Computed values

compound  symmetry  functional  remark  result
Pd$_{5}$Bi  Cmmm  r2SCAN  -  cell volume 196.6 Å³; number of atoms in the cell 12
MgCdHgS3  C2221  HSE06  -  conventional cell volume 592.3 Å³; number of formula units Z 4; volume per atom 24.68 Å³
Rb3Sr3IrO8  R-3m  r2SCAN  -  unit cell volume (hexagonal axes, Z = 3) 868.9 Å³; volume per atom 19.31 Å³
Sr$_{3}$Mg$_{9}$Ag$_{2}$  Immm  r2SCAN  -  cell volume (Z = 2) 776.2 Å³; volume per atom 27.72 Å³
BaZnSeS  P2/m  optB88-vdW  -  cell volume 264.5 Å³; number of formula units Z 2
LaNiO$_{3}$  Pnma  r2SCAN+U  -  unit cell volume 227.8 Å³; number of atoms in the cell 20
SO3  P21/c  r2SCAN+D3(BJ)  doubtful  unit cell volume 207.7 Å³; number of atoms in the cell 16
Ga5AlP6  Cm  PET-MAD-S 1.6 (machine-learned potential)  -  cell volume 486.6 Å³; number of formula units Z 2